Compound  Space group  Method  Remark  Result
orthorhombic GaB3N4  Imm2, orthorhombic  GFN1-xTB (tight binding)  doubtful: it relaxed to a cell whose proportions differ from the given one's by over 8%  average volume per atom 11.7 Å³/atom
triclinic TlTaH2Cl8  P-1, triclinic  r2SCAN+rVV10  -  hole eff. mass (3° from [10−1]) 0.44 mₑ; hole effective mass at 14° from the b axis 6.3 mₑ; hole eff. mass (16° from [1−11]) 11 mₑ
tetragonal cesium hexafluoroscandate  P4/mnc, tetragonal  DFT (r2SCAN)  -  average Bader volume per Cs atom 36.0 Å3; average Bader volume per Sc atom 8.1 Å3; average Bader volume per F atom 17.2 Å3
triclinic Li2AgHgF6  P1, triclinic  DFT (r2SCAN)  -  ΔE to next VB (same spin) 0.22 eV